Computed values

* Ge5Si in I-4m2, #119: PET-MAD-S 1.6 (machine-learned potential) unit cell volume 268.9 Å³, number of formula units Z 2, volume per atom 22.40 Å³
* LaFe3O4 in Pm-3n, #223: SevenNet-0 (machine-learned potential) unit cell volume (16 atoms) 211.0 Å³